r²SCAN gives monoclinic AlAs2InSe4Zn4 [C2, #5] a magnetic moment per formula unit of 0.00 μB.
r2SCAN+rVV10 gives monoclinic Au3S2SbSe2 [C2, #5] a magnetic moment of 0.00 μB per formula unit.
LDA (VWN) predicts that tetragonal Au2NiPd3 [P4/mmm, #123] (remark: another spin order may be lower) has a magnetic moment of 1.28 μB per formula unit.
r²SCAN gives orthorhombic CuMg2 [Fddd, #70] a total spin moment of 0.00 μB per formula unit.
r2SCAN+rVV10 predicts that monoclinic AuI4In [P21/m, #11] has a total magnetic moment of 0.00 μB/formula unit.
r2SCAN+rVV10 predicts that tetragonal In2O7SrTa2 [I4/mmm, #139] has a net magnetic moment of 0.00 μB per formula unit.
PBEsol+SOC gives ZrTiMn4 [F-43m] a magnetic moment per formula unit of 2.45 μB.
HSE06 predicts that La2InTe [Cmcm] has a total magnetic moment of 0.00 μB/formula unit.
PBE gives orthorhombic I3PZn3 [C2221, #20] a total spin moment of 0.00 μB/formula unit.
HSE06 predicts that Co5In2Ni [R3m] (remark: another spin order may be lower) has a total spin moment of 10.70 μB per formula unit.
r²SCAN predicts that orthorhombic Ni6Pb5Y3 [Immm, #71] (remark: the magnetic order is undecided) has a magnetic moment per formula unit of 0.00 μB.
r2SCAN+U predicts that Ca3Bi2Te6 [R-3m] has a magnetic moment of 0.00 μB/formula unit.
HSE06 gives perovskite GaO3Pr (remark: 4f moments left out) a total spin moment of 0.00 μB per formula unit.
r2SCANh predicts that orthorhombic Ca2CdO12Ti4Zn [Pmmn, #59] has a total spin moment of 0.00 μB per formula unit.
r²SCAN predicts that orthorhombic Nb3O6Y [Immm, #71] has a magnetic moment of 0.00 μB per formula unit.
HSEsol predicts that monoclinic CaLi2N6Na2Si2Sr2 [Cm, #8] has a net magnetic moment per f.u. of 0.00 μ_B.
r2SCAN+U gives orthorhombic Ba4FeO8Ta [Cmmm, #65] a net magnetic moment of 0.00 μB/formula unit.
SCAN gives cubic Co3Ir [Pm-3m, #221] a total spin moment of 6.24 μB per formula unit.
r2SCAN+rVV10 predicts that BeInGaSe4 [I-4] has a magnetic moment per formula unit of 0.00 μB.
r2SCAN+rVV10 predicts that rhombohedral ClNTh [R-3m, #166] has a total magnetic moment of 0.00 μB per formula unit.
r2SCAN+U predicts that triclinic Mn2O6RhTi [P1, #1] has a total spin moment per formula unit of 0.00 μB.
HSE06 gives orthorhombic AcAl4La3O12 [Cmmm, #65] a total magnetic moment per formula unit of 0.00 μB.
r²SCAN gives FeNiAs [P-62m] (remark: not the ground state) a total magnetic moment per formula unit of 2.84 μB.
r²SCAN gives orthorhombic Ga5GeRu6 [Cmmm, #65] a total magnetization of 0.00 μB per formula unit.
PBE predicts that orthorhombic Cd3NiS4 [Amm2, #38] (remark: another spin order may be lower) has a total spin moment of 1.96 μB per formula unit.
LDA gives Hf5Mn4Fe [P4/mmm] a net moment of 0.00 μB/formula unit.
r²SCAN predicts that B2 RuV has a magnetic moment of 0.8 μB/formula unit.
r2SCAN+rVV10 gives orthorhombic HKSSi [Pnma, #62] a magnetic moment of 0.00 μB per formula unit.
r2SCAN+rVV10 gives V2MoS6 [P63/mmc] (remark: the magnetic order is undecided) a magnetic moment per formula unit of 0.00 μB.
r²SCAN gives orthorhombic CoNi4Pd [Pmmm, #47] (remark: another spin order may be lower) a total spin moment of 5.17 μB per formula unit.
r²SCAN predicts that Sc2PtGe2 [C2/m] has a total spin moment of 0.24 μB per formula unit.
r2SCAN+U gives Ca7Mn8BTe8O48 [P1] (remark: the magnetic order is undecided) a magnetic moment of 1.00 μB/formula unit.